At the DFT (LDA) level, Ag₃K₃Sb₂ in #166 shows a volume of the conventional unit cell (hexagonal axes) of 670.4 Å³ and a number of atoms in the cell of 24.

According to DFT-r2SCAN, KNaLi4Ag2I8 in Cm has a volume of the conventional unit cell (32 atoms) of 1201 Å³ and a volume per atom of 37.53 Å³.

According to PET-OMat-S (machine-learned potential), ZrHfGe₂ in #26 has a volume of the conventional unit cell of 150.4 Å³ and a number of formula units Z of 2.

According to Stillinger-Weber (force field), Zn₃CdS₄ in #160 has a volume of the conventional unit cell (hexagonal axes) of 503.1 Å³ and a number of formula units Z of 3.

According to DFT-r2SCAN, Ni₂RhPdAsP in #99 has a volume of the conventional unit cell of 77.49 Å³ and a number of atoms in the cell of 6.

According to DFT-PBEsol, AgLiP₂ in #12 has a volume of the conventional unit cell (Z = 2) of 145.8 Å³.

According to vdW-DF3-opt1, YHSe₂ in #31 has a volume of the conventional unit cell (8 atoms) of 187.4 Å³ and a volume per atom of 23.42 Å³.

At the DFT-r2SCAN level, CoRh in #166 shows a volume of the conventional unit cell (hexagonal axes) of 76.08 Å³ and a number of formula units Z of 3.